First-principles data

r²SCAN gives InB₃N₄ (Cm) a mean electron mass of 0.39 electron masses.
TASK gives Sr3In4O9 (R3) a mean electron mass of 0.35 electron masses.
GGA-PBEsol predicts that MoCs₃O₃Cl₃ (R3) (remark: doubtful) has a mean electron mass of 5.73 electron masses.
r2SCAN+D3(BJ)-ATM predicts that BeZn2SeTe2 (P63mc) has a mean electron mass of 0.17 electron masses.
r2SCAN+D3(BJ) predicts that urea phase IV (CH₄N₂O) (at p = 0.5 GPa) has a mean electron mass of 1.85 electron masses.
r2SCAN+rVV10 gives N₂TeSe₂ (C2/m) a mean electron mass of 0.21 electron masses.
r²SCAN predicts that Hg₂PbCs₃F₉ (P3̄m1) has a mean electron mass of 0.47 electron masses.
r2SCAN+rVV10 predicts that IrTl₂I₂Br₄ (C2/m) has a mean electron mass of 1.60 electron masses.
r²SCAN predicts that LiIO₂F₂ (Cmcm) has a mean electron mass of 1.40 electron masses.
r2SCAN+rVV10 gives VNiK₂Se₄ (Fddd) a mean electron mass of 8.10 electron masses.
mTASK gives Fr2TlInI3Br (Pm) a mean electron mass of 0.58 electron masses.
r2SCAN+rVV10 gives LiSrBrCl2 (P21/m) a mean electron mass of 0.42 electron masses.
HLE17 predicts that WTeO6 (P-3) has a mean electron mass of 0.60 electron masses.
r²SCAN predicts that Sc₄Te₃S₄ (C2/m) has a mean electron mass of 0.30 electron masses.
r²SCAN gives ScHoS₃ (Pnma) a mean electron mass of 1.20 electron masses.
r²SCAN gives Ca₃K₂Si₃O₁₀ (P1̄) a mean electron mass of 0.53 electron masses.
r²SCAN gives Ba₂CmO₄ (Pbam) a mean electron mass of 3.50 electron masses.
SCAN predicts that Zn₂TlI₅ (C2) has a mean electron mass of 0.96 electron masses.
r2SCAN+rVV10 predicts that FrSbCl₄ (C2/m) has a mean electron mass of 1.70 electron masses.
GGA-PBEsol gives Sr₃AsIBr₂ (P4/mmm) a mean electron mass of 0.33 electron masses.
LAK gives silver indium selenide (P4₂/m) (+1% [100] uniaxial strain) a mean electron mass of 0.42 electron masses.
DFT-LDA predicts that rock-salt AgCl (Fm-3m) has a mean electron mass of 0.25 electron masses. Experimentally, it has an electron mass of 0.43 m_e (polaron).
r²SCAN gives MnBi₄S₇ (C2/m) a mean electron mass of 0.26 electron masses.
r2SCAN+rVV10 predicts that Sn₂PbGeTe₄ (P2/m) has a mean electron mass of 0.15 electron masses.